DFT results

We ran GGA-PBEsol on normal spinel ZnFe2O4 and found that its net spin moment is 0.29 μB/atom.

We ran HSE on Mn2SnAl (P4/mmm, no. 123) and found that its net spin moment is 1.72 μB/atom.

We ran GGA-PBEsol on V2Cr2Al5 (Immm, no. 71) (+2% (001) biaxial strain, out-of-plane dimension fixed) and found that its net spin moment is 0.21 μB/atom.

We ran r²SCAN on Co2AuS4 (Fd-3m) and found that its net spin moment is 0.00 μB/atom.

We ran r²SCAN on Ti2CuGa (Fm-3m, no. 225) and found that its net spin moment is 0.00 μB/atom.

When CaYBiSe4 (P2/m) is calculated with r2SCAN+rVV10, the net spin moment is 0.00 μB/atom.

We ran r²SCAN on Rb3IrO6 (P4/mnc, no. 128) and found that its net spin moment is 0.00 μB/atom.

We ran HISS on KU2Se6 (Immm) (remark: doubtful: the k-mesh, or the interpolation on it, may be too coarse) and found that its net spin moment is 0.38 μB/atom.

We ran r²SCAN on K4BeP2 (R-3m, no. 166) and found that its net spin moment is 0.00 μB/atom.

We ran r2SCAN+U+rVV10 on Co(NO3)2·2H2O (P2_1/c, no. 14) and found that its net spin moment is 0.00 μB/atom.

We ran r²SCAN on Er2LuC2 (P3m1, no. 156) (remark: 4f moments left out) and found that its net spin moment is 0.00 μB/atom.

We ran r²SCAN on Li4Al20O31 (R3, no. 146) and found that its net spin moment is 0.00 μB/atom.

We ran r2SCAN+U on Ag6CuF8 (C2/m, no. 12) and found that its net spin moment is 0.07 μB/atom.

We ran r²SCAN on Ba2U2O7 (Fd-3m, no. 227) and found that its net spin moment is 0.00 μB/atom.

We ran HSE on Li3AgTa2Nb2O12 (Pn-3) and found that its net spin moment is 0.00 μB/atom.

When Zr3VFe8 (R3m, no. 160) is calculated with r²SCAN, the net spin moment is 1.10 μB/atom.

We ran r²SCAN on NbVMo2B4 (Amm2, no. 38) and found that its net spin moment is 0.00 μB/atom.

We ran r²SCAN on Zr4CoGe3 (Pm, no. 6) and found that its net spin moment is 0.00 μB/atom.

We ran r²SCAN on K2FePu3O12 (C2/m, no. 12) and found that its net spin moment is 0.56 μB/atom.

When SrAlGeN3 (Cc, no. 9) is calculated with r2SCAN+rVV10, the net spin moment is 0.00 μB/atom.

We ran r²SCAN on K2CoO3 (C2/m, no. 12) and found that its net spin moment is 0.00 μB/atom.

When BaSeO3 (Cc, no. 9) is calculated with r²SCAN, the net spin moment is 0.00 μB/atom.

We ran r²SCAN on Ga2GeO5 (Pnnm, no. 58) and found that its net spin moment is 0.00 μB/atom.

When Sr2LaIrO6 (R-3) is calculated with r²SCAN, the net spin moment is 0.20 μB/atom.

When Co3Se4 (C2/m) is calculated with r2SCAN+rVV10, the net spin moment is 0.00 μB/atom.

When Fe2Ni8Cu (C2/m, no. 12) is calculated with r²SCAN, the net spin moment is 1.03 μB/atom.

We ran HSE on the (110) surface of MnPd2Sn (Fm-3m) (8.9 Å film) and found that its net spin moment is 1.18 μB/atom.

We ran r²SCAN on Be3Zn3P4 (P-43m, no. 215) and found that its net spin moment is 0.00 μB/atom.

We ran LDA on VFeCoIn (F-43m) (remark: not the ground state) and found that its net spin moment is 0.24 μB/atom.

When Ba2GdPuO6 (Fm-3m, no. 225) is calculated with r2SCAN+U, the net spin moment is 0.00 μB/atom.

We ran r²SCAN on KNaEuNbO5 (P4/nmm, no. 129) and found that its net spin moment is 0.00 μB/atom.

We ran r2SCAN+rVV10 on ErAgSn2 (P4/mmm) (remark: 4f moments left out) and found that its net spin moment is 0.00 μB/atom.